Computed values

compound	space group	system	method	remark	result	lab value
Ca3N2OZn	P4/mmm, No. 123	-	DFT-r2SCAN	-	highest phonon frequency 767 cm-1; highest longitudinal phonon frequency at gamma 767 cm-1; mean phonon frequency 292 cm-1; Debye temperature of the mean phonon frequency 561 K; widest phonon gap 58 cm-1; zero point energy 54.4 meV/atom	-
Bi2O7Ti2	C2/m, No. 12	O self-interstitial	DFT-HSE06	further charges may be stable	transition level above valence band (0/-2) 1.05 eV; transition level below conduction band (0/-2) 2.80 eV	-
SnGe2Si2	Imm2	-	optPBE-vdW	-	density of states within about 0.2 eV of the Fermi level 0.025 states/eV per atom	-
Li2S5Sr2Zr	C2/m, No. 12	-	DFT-r2SCAN	-	mean Bader charge (Li) 0.88 e; mean Bader charge (Sr) 1.54 e; mean Bader charge (Zr) 2.23 e; mean Bader charge (S) -1.42 e	-
C10H5ClO3	P-1, No. 2	-	DD-r²SCANH	-	computed band gap 5.5 eV	-
Ba4OP2	I4/mmm, No. 139	-	r²SCAN+rVV10	-	energy above hull 12 meV/atom; cohesive energy 4.40 eV/atom; density 4.75 g/cm³	-
Hf2In(1 0 1) surface	I4/mcm, No. 140	-	DFT-r2SCAN	-	surface energy 1.5 J/m²	-
Ag6La5Y	Cmmm, No. 65	-	DFT-r2SCAN	-	shear modulus 18.5 GPa; Young's modulus 50.0 GPa; Poisson ratio 0.35; density 7.30 g/cm³; hydrostatic bulk modulus 56.8 GPa; universal anisotropy index 0.36	-
benitoite-type BaO9Si3Ti	-	-	vdW-DF-cx	-	lattice constant a 6.647 Å; lattice constant c 9.828 Å	a = 6.641, c = 9.76 Å (benitoite)
AsCdGeP	I212121, No. 24	-	DFT-r2SCAN	-	elastic constant (C44) 47.4 GPa; elastic constant (C55) 46.4 GPa; elastic constant (C66) 44.7 GPa	-
F6Ni2Pd	P42/mnm, No. 136	-	r²SCAN+U	without LO-TO splitting	highest zone-center phonon frequency 521 cm⁻¹	-
B4Fe	P63/mmc, No. 194	-	DFT-r2SCAN	metallic, and in good metals electrons carry most of the heat	bulk over shear modulus 1.20; longitudinal sound speed 10.7 km/s; transverse sound speed 6.71 km/s; mean sound speed 7.39 km/s; Debye temperature 1142 K; minimum lattice thermal conductivity 3.6 W/(m K)	-